First-principles data

Al4GaN4As (space group I-4m2)
functional: PBEsol
optical constant n at 193 nm: 2.171
absorption index k at 193 nm: 2.129

InPbGaF6 (space group P312)
functional: r2SCAN
remark: doubtful: two programs disagree under PBEsol
optical constant n at 193 nm: 1.380